DFT results

compound & space group & functional & result \\
\hline
KBaAu$_{3}$H$_{6}$ & #146 & r2SCAN with spin–orbit coupling & spin-orbit-induced spin splitting in the valence band 110 meV; conduction-band spin splitting 19 meV; CB spin-splitting coefficient α 0.29 eV Å \\
AgInP$_{2}$Se$_{6}$ & #163 & r2SCAN+rVV10 & P-site V$_{zz}$ -0.22 ×10²¹ V/m²; asymmetry parameter of the electric field gradient at P 0.00; Se-site V$_{zz}$ 42.5 ×10²¹ V/m²; asymmetry parameter of the electric field gradient at Se 0.42 \\